Computed values

compound	symmetry	theory	incompressibility [GPa]
Si2Se	Imma, no. 74	r²SCAN+rVV10	68
Sr2MgO2Br2	I4/mmm, no. 139	r²SCAN+rVV10	48
ordered Mg0.5Hg0.5Te	I-42d, no. 122	r²SCAN+rVV10	41
Ni6Zn2CN	P4/mmm	r²SCAN	215
Ti2Ni2IrCuAl2	P-4m2, no. 115	r²SCAN	185
Ba6SeTe3S2	C2, no. 5	PET-MAD-S 1.6 (machine-learned potential)	36
KLiMgS2	I-4m2	r²SCAN	28
ordered Mg0.5Zn0.5Cu2	F-43m, no. 216	r²SCAN	115